First-principles data

Task: estimate the r²SCAN result for In$_7$Pt$_3$(100) (Im$\bar{3}$m) (top layer half a layer of In, then PtIn$_4$).
Answer: displacement of surface indium atoms away from the middle of the slab 0.23 angstrom